DFT results

formula  space group  case  theory  result
Mo0.889W0.111Se2  P63/mmc  random alloy  HSE06  band gap from the valence band maximum to the conduction band edge at K 1.56 eV
IrAs1.5Sb1.5  Im-3, No. 204  random solid solution  HSE06  separation between the VBM and the conduction-band edge close to wave vector (0.23, 0.21, 0) 0.66 eV; band gap from the valence band maximum to the conduction band edge at P 0.73 eV
GaP1−xAsx (x = 0.109)  F-43m, No. 216  random solid solution  HSE06  L-valley energy gap measured from the VBM 2.40 eV; separation between the VBM and the conduction-band edge close to wave vector (0.35, 0.35, 0.35) 2.61 eV